First-principles data

Q: What does diffusion Monte Carlo on cohesion (with LDA's fixed nodes, against r²SCAN+rVV10) give for Rb3Sb2I6Br3 (P-3m1)?
A: The diffusion Monte Carlo correction to the cohesive energy is -0.12 eV/atom.